{"formula": "Ce2N2Se", "sg": "P-3m1", "case": "-3% biaxial strain in the (0001) plane", "xc": "WC", "calculated band-gap energy [eV]": 0.75}
{"formula": "delafossite YCuO2", "sg": "R-3m, no. 166", "case": "-2.4% (10-10) biaxial strain", "measured": "unstrained YCuO2 (phase not stated): optical gap 3.5 eV", "xc": "mTASK", "calculated band-gap energy [eV]": 3.56}